DFT results

| compound | symmetry | theory | result |
|---|---|---|---|
| SbICl6 | P-1, triclinic | r²SCAN+rVV10 | conduction-band density-of-states effective mass 1.3 m₀; effective conduction band density of states (300 K) 3.5e+19 per cm³; energy of the next conduction band above the lowest one 1.05 eV; mh 8.2 m₀; valence-band density-of-states effective mass 11 m₀; valence-band effective DOS at 300 K 8.6e+20 per cm³ |
| CdMgGe2As4 | I-4, tetragonal | r²SCAN+rVV10 | conduction-band density-of-states effective mass 0.071 m₀; effective conduction band density of states (300 K) 4.8e+17 per cm³; energy of the next conduction band above the lowest one 0.75 eV; mh 0.36 m₀; valence-band density-of-states effective mass 0.41 m₀; valence-band effective DOS at 300 K 6.6e+18 per cm³ |
| Bi(AsF6)F2 | P21/m | r²SCAN+rVV10 | conduction-band density-of-states effective mass 1.0 m₀; effective conduction band density of states (300 K) 2.6e+19 per cm³; energy of the next conduction band above the lowest one 0.57 eV; mh 5.5 m₀; valence-band density-of-states effective mass 5.9 m₀; valence-band effective DOS at 300 K 3.6e+20 per cm³ |
| MnNaKSi4O10 | P-1, triclinic | r²SCAN+U | conduction-band density-of-states effective mass 0.53 m₀; effective conduction band density of states (300 K) 9.6e+18 per cm³; energy difference from the first conduction band to the next with the same spin 1.54 eV; mh 18 m₀; valence-band density-of-states effective mass 13 m₀; valence-band effective DOS at 300 K 1.2e+21 per cm³ |
| AuBa2O3 | Cmcm, orthorhombic | DFT-r2SCAN | conduction-band density-of-states effective mass 2.1 m₀; effective conduction band density of states (300 K) 7.6e+19 per cm³; energy of the next conduction band above the lowest one 0.00 eV; mh 5.0 m₀; valence-band density-of-states effective mass 9.6 m₀; valence-band effective DOS at 300 K 7.4e+20 per cm³ |
| HoCaNaBr6 | P-31c, trigonal | r²SCAN+rVV10 | conduction-band density-of-states effective mass 3.9 m₀; effective conduction band density of states (300 K) 1.9e+20 per cm³; energy of the next conduction band above the lowest one 0.00 eV; mh 1.8 m₀; valence-band density-of-states effective mass 2.8 m₀; valence-band effective DOS at 300 K 1.2e+20 per cm³ |
| C5H4ClNO3S | P21/c, monoclinic | r²SCAN+rVV10 | conduction-band density-of-states effective mass 2.4 m₀; effective conduction band density of states (300 K) 9.1e+19 per cm³; energy of the next conduction band above the lowest one 0.00 eV; mh 25 m₀; valence-band density-of-states effective mass 19 m₀; valence-band effective DOS at 300 K 2e+21 per cm³ |
| OsBaRb2O6 | R-3, rhombohedral | DFT-r2SCAN | conduction-band density-of-states effective mass 2.2 m₀; effective conduction band density of states (300 K) 8e+19 per cm³; energy of the next conduction band above the lowest one 0.63 eV; mh 5.0 m₀; valence-band density-of-states effective mass 17 m₀; valence-band effective DOS at 300 K 1.8e+21 per cm³ |
| TlCsF2 | C2/m, monoclinic | DFT-r2SCAN | conduction-band density-of-states effective mass 1.2 m₀; effective conduction band density of states (300 K) 3.4e+19 per cm³; energy of the next conduction band above the lowest one 0.62 eV; mh 1.8 m₀; valence-band density-of-states effective mass 3.8 m₀; valence-band effective DOS at 300 K 1.8e+20 per cm³ |
| C12H12HgI2N2 | P-1, triclinic | r²SCAN+rVV10 | conduction-band density-of-states effective mass 5.7 m₀; effective conduction band density of states (300 K) 3.4e+20 per cm³; energy of the next conduction band above the lowest one 0.22 eV; mh 7.8 m₀; valence-band density-of-states effective mass 6.0 m₀; valence-band effective DOS at 300 K 3.7e+20 per cm³ |
| Ga2MgBr2Cl6 | P-3, trigonal | r²SCAN+rVV10 | conduction-band density-of-states effective mass 0.68 m₀; effective conduction band density of states (300 K) 1.4e+19 per cm³; energy of the next conduction band above the lowest one 0.42 eV; mh 10 m₀; valence-band density-of-states effective mass 8.9 m₀; valence-band effective DOS at 300 K 6.7e+20 per cm³ |
| pyrochlore Y2Ge2O7 | Fd-3m, cubic | DFT-r2SCAN | conduction-band density-of-states effective mass 0.34 m₀; effective conduction band density of states (300 K) 5e+18 per cm³; energy of the next conduction band above the lowest one 1.41 eV; mh 2.6 m₀; valence-band density-of-states effective mass 11 m₀; valence-band effective DOS at 300 K 9.1e+20 per cm³ |
| HfUK2N4 | P2/m, monoclinic | DFT-r2SCAN | conduction-band density-of-states effective mass 3.4 m₀; effective conduction band density of states (300 K) 1.6e+20 per cm³; energy of the next conduction band above the lowest one 0.43 eV; mh 1.1 m₀; valence-band density-of-states effective mass 1.4 m₀; valence-band effective DOS at 300 K 4.1e+19 per cm³ |
| Mn3Li2TeO8 | C2/c, monoclinic | r²SCAN+U | conduction-band density-of-states effective mass 5.5 m₀; effective conduction band density of states (300 K) 3.2e+20 per cm³; energy difference from the first conduction band to the next with the same spin 0.13 eV; mh 6.6 m₀; valence-band density-of-states effective mass 11 m₀; valence-band effective DOS at 300 K 9.5e+20 per cm³ |
| ErNaCs2F6 | Fm-3m, cubic | DFT-r2SCAN | conduction-band density-of-states effective mass 0.46 m₀; effective conduction band density of states (300 K) 7.7e+18 per cm³; energy of the next conduction band above the lowest one 0.95 eV |
| Cs2K3TlBr6 | C2/m | r²SCAN+rVV10 | conduction-band density-of-states effective mass 1.0 m₀; effective conduction band density of states (300 K) 2.6e+19 per cm³; energy of the next conduction band above the lowest one 0.40 eV; mh 3.8 m₀; valence-band density-of-states effective mass 4.4 m₀; valence-band effective DOS at 300 K 2.3e+20 per cm³ |
| CrLa3N5 | I4/mcm, tetragonal | DFT-r2SCAN | conduction-band density-of-states effective mass 1.7 m₀; effective conduction band density of states (300 K) 5.4e+19 per cm³; energy of the next conduction band above the lowest one 0.34 eV; mh 0.94 m₀; valence-band density-of-states effective mass 3.3 m₀; valence-band effective DOS at 300 K 1.5e+20 per cm³ |
| CdCaSrO2Cl2 | Cm, monoclinic | DFT-r2SCAN | conduction-band density-of-states effective mass 0.47 m₀; effective conduction band density of states (300 K) 8e+18 per cm³; energy of the next conduction band above the lowest one 2.34 eV; mh 3.6 m₀; valence-band density-of-states effective mass 6.5 m₀; valence-band effective DOS at 300 K 4.1e+20 per cm³ |
| IrAc2K2O7 | R-3c, rhombohedral | DFT-r2SCAN | conduction-band density-of-states effective mass 9.3 m₀; effective conduction band density of states (300 K) 7.1e+20 per cm³; energy difference from the first conduction band to the next with the same spin 0.00 eV; mh 4.0 m₀; valence-band density-of-states effective mass 3.3 m₀; valence-band effective DOS at 300 K 1.5e+20 per cm³ |
| dolomite CaMgC2O6 | R-3, rhombohedral | DFT-r2SCAN | conduction-band density-of-states effective mass 2.6 m₀; effective conduction band density of states (300 K) 1.1e+20 per cm³; energy of the next conduction band above the lowest one 0.09 eV; mh 5.5 m₀; valence-band density-of-states effective mass 26 m₀; valence-band effective DOS at 300 K 3.4e+21 per cm³ |
| Na2MgSn | P63/mmc | DFT-r2SCAN | conduction-band density-of-states effective mass 0.41 m₀; effective conduction band density of states (300 K) 6.6e+18 per cm³; energy of the next conduction band above the lowest one 2.40 eV; mh 0.52 m₀; valence-band density-of-states effective mass 2.4 m₀; valence-band effective DOS at 300 K 9.4e+19 per cm³ |
| K2Na2OsO6 | C2/m | DFT-r2SCAN | conduction-band density-of-states effective mass 2.3 m₀; effective conduction band density of states (300 K) 8.7e+19 per cm³; energy of the next conduction band above the lowest one 0.30 eV; mh 13 m₀; valence-band density-of-states effective mass 11 m₀; valence-band effective DOS at 300 K 8.9e+20 per cm³ |
| Tl3Na2KBr6 | C2/m, monoclinic | r²SCAN+rVV10 | conduction-band density-of-states effective mass 1.4 m₀; effective conduction band density of states (300 K) 4.1e+19 per cm³; energy of the next conduction band above the lowest one 0.21 eV; mh 0.99 m₀; valence-band density-of-states effective mass 1.1 m₀; valence-band effective DOS at 300 K 3e+19 per cm³ |
| MgZn2IrO6 | R3 | DFT-r2SCAN | conduction-band density-of-states effective mass 2.8 m₀; effective conduction band density of states (300 K) 1.2e+20 per cm³; energy difference from the first conduction band to the next with the same spin 0.24 eV; mh 2.5 m₀; valence-band density-of-states effective mass 3.7 m₀; valence-band effective DOS at 300 K 1.8e+20 per cm³ |
| CoPO5H | P-1, triclinic | r²SCAN+U | conduction-band density-of-states effective mass 6.6 m₀; effective conduction band density of states (300 K) 4.2e+20 per cm³; energy difference from the first conduction band to the next with the same spin 0.02 eV; mh 4.9 m₀; valence-band density-of-states effective mass 9.0 m₀; valence-band effective DOS at 300 K 6.8e+20 per cm³ |
| NiCuNa2F6 | P21/c, monoclinic | r²SCAN+U | conduction-band density-of-states effective mass 17 m₀; effective conduction band density of states (300 K) 1.8e+21 per cm³; energy difference from the first conduction band to the next with the same spin 2.55 eV; mh 20 m₀; valence-band density-of-states effective mass 11 m₀; valence-band effective DOS at 300 K 9.3e+20 per cm³ |
| PaCoO4 | P4/nbm, tetragonal | r²SCAN+U | conduction-band density-of-states effective mass 13 m₀; effective conduction band density of states (300 K) 1.2e+21 per cm³; energy difference from the first conduction band to the next with the same spin 0.61 eV; mh 3.2 m₀; valence-band density-of-states effective mass 3.0 m₀; valence-band effective DOS at 300 K 1.3e+20 per cm³ |
| VAgTeO6 | P-31c, trigonal | DFT-r2SCAN | conduction-band density-of-states effective mass 1.3 m₀; effective conduction band density of states (300 K) 3.8e+19 per cm³; energy of the next conduction band above the lowest one 0.00 eV; mh 1.5 m₀; valence-band density-of-states effective mass 3.1 m₀; valence-band effective DOS at 300 K 1.4e+20 per cm³ |
| V4OF11 | P1, triclinic | r²SCAN+U | conduction-band density-of-states effective mass 9.8 m₀; effective conduction band density of states (300 K) 7.7e+20 per cm³; energy difference from the first conduction band to the next with the same spin 0.04 eV; energy of the opposite-spin conduction band minimum above the CBM 1.14 eV; mh 9.0 m₀; valence-band density-of-states effective mass 4.6 m₀ |
| PuLaRb2O6 | Fm-3m, cubic | DFT-r2SCAN | conduction-band density-of-states effective mass 23 m₀; effective conduction band density of states (300 K) 2.8e+21 per cm³; energy difference from the first conduction band to the next with the same spin 0.00 eV; mh 2.1 m₀; valence-band density-of-states effective mass 4.9 m₀; valence-band effective DOS at 300 K 2.7e+20 per cm³ |
| Li2Cu2IrO6 | C2/m | DFT-r2SCAN | conduction-band density-of-states effective mass 3.8 m₀; effective conduction band density of states (300 K) 1.8e+20 per cm³; energy difference from the first conduction band to the next with the same spin 0.09 eV; mh 2.8 m₀; valence-band density-of-states effective mass 3.3 m₀; valence-band effective DOS at 300 K 1.5e+20 per cm³ |
| Os2Rb3Br9 | P63/mmc, hexagonal | r²SCAN+rVV10 | conduction-band density-of-states effective mass 3.4 m₀; effective conduction band density of states (300 K) 1.6e+20 per cm³; energy of the next conduction band above the lowest one 0.00 eV; mh 3.8 m₀; valence-band density-of-states effective mass 5.7 m₀; valence-band effective DOS at 300 K 3.4e+20 per cm³ |